| compound | symmetry | system | method | result | experimental value |
|---|---|---|---|---|---|
| ordered Mg0.4Hg0.6Te | I-4m2 | - | DFT-PBEsol | elastic constant C33 47.14 GPa; elastic constant C44 17.39 GPa; median optical excitation energy 3.152 eV; isotropic Poisson ratio (VRH) 0.353; longitudinal wave speed cL in a polycrystal 2.996 km/s; polycrystalline shear wave velocity 1.429 km/s | - |
| Ca3PtAl3Sn2 | P-62m | - | DFT-PBEsol | elastic constant C33 119.9 GPa; elastic constant C44 62.18 GPa; isotropic Poisson ratio (VRH) 0.235; longitudinal wave speed cL in a polycrystal 4.806 km/s; polycrystalline shear wave velocity 2.828 km/s; ΘD (elastic) 333.0 K | - |
| Zr2CrN | P-3m1 | - | DFT-r2SCAN | elastic constant C33 188.0 GPa; elastic constant C44 69.43 GPa; maximum zone-centre vibrational frequency of the computational cell 486.3 cm-1; maximum site-projected spin moment 3.345 Bohr magnetons; isotropic Poisson ratio (VRH) 0.196; longitudinal wave speed cL in a polycrystal 5.830 km/s | - |
| In3SeF7 | P3m1 | - | rVV10 | elastic constant C33 14.55 GPa; elastic constant C44 1.44 GPa; isotropic Poisson ratio (VRH) 0.307 | - |
| NbC | P-6m2 | - | DFT-PBEsol | elastic constant C33 723.2 GPa; elastic constant C44 47.19 GPa; isotropic Poisson ratio (VRH) 0.334 | NbC (Fm-3m): Poisson's ratio = 0.229 |
| MgGeN2 | P3m1 | - | DFT (LDA) | elastic constant C33 293.1 GPa; elastic constant C44 57.23 GPa; isotropic Poisson ratio (VRH) 0.281; longitudinal wave speed cL in a polycrystal 7.477 km/s; polycrystalline shear wave velocity 4.124 km/s; ΘD (elastic) 603.6 K | - |
| Zn2SbTi3O8 | R-3m | keeping the Zn2SbNi3O8 lattice | DFT-r2SCAN | elastic constant C33 402.3 GPa; elastic constant C44 38.35 GPa; isotropic Poisson ratio (VRH) 0.415; longitudinal wave speed cL in a polycrystal 7.149 km/s; polycrystalline shear wave velocity 2.730 km/s; ΘD (elastic) 418.9 K | - |
| Ta3Cu2 | I4/mmm | - | DFT-PBEsol | elastic constant C33 304.2 GPa; elastic constant C44 81.64 GPa; intraband plasma frequency ωp (isotropic average) 4.790 eV; ab-plane unscreened plasma frequency 5.371 eV; orientationally averaged ρλ figure of merit 10.65 10⁻¹⁶ Ω m²; ρ0λ within the basal plane 8.572 10⁻¹⁶ Ω m² | - |
| CoCO3 | R-3c | - | revPBE | elastic constant C33 131 GPa; elastic constant C44 36.6 GPa; elastic constant C66 52.3 GPa | - |
| NaCl-type SrO | - | - | rev-vdW-DF2 | elastic constant C33 183 GPa; elastic constant C44 53.8 GPa; elastic constant C66 53.8 GPa | C44 = 58 GPa |
| ScAu5 | P-62m | - | DFT-PBEsol | elastic constant C33 219.7 GPa; elastic constant C44 31.01 GPa; isotropic Poisson ratio (VRH) 0.385; longitudinal wave speed cL in a polycrystal 3.528 km/s; polycrystalline shear wave velocity 1.527 km/s; ΘD (elastic) 198.4 K | - |
| Cs2AuI | R-3m | - | vdW-DF2 | elastic constant C33 12.67 GPa; elastic constant C44 8.53 GPa; isotropic Poisson ratio (VRH) 0.300; longitudinal wave speed cL in a polycrystal 1.914 km/s; polycrystalline shear wave velocity 1.023 km/s; ΘD (elastic) 88.61 K | - |
| NbCr3Al2C2 | P3m1 | - | DFT-PBEsol | elastic constant C33 348.3 GPa; elastic constant C44 146.5 GPa; isotropic Poisson ratio (VRH) 0.216; longitudinal wave speed cL in a polycrystal 8.013 km/s; polycrystalline shear wave velocity 4.821 km/s; ΘD (elastic) 699.0 K | - |